1. Ta2Cu3Ni3 [P-6m2]: EAM (force field) bulk modulus 202 GPa
2. Ga4CO4 [Cmc2_1], 600 K: DFT-r2SCAN cubic forces at classical thermal displacements percent of harmonic 22, four phonon percent of heat carrying phonons scattering 12, tunnelling percent of conductivity 4
3. (001) Pd6CuZn2 surface [P4_2/mnm]: DFT-r2SCAN surface energy 1.6 J/m2
4. CaMn2AsN [Cmcm]: DFT-r2SCAN mean spins with what they induce (Mn) 4.04 μB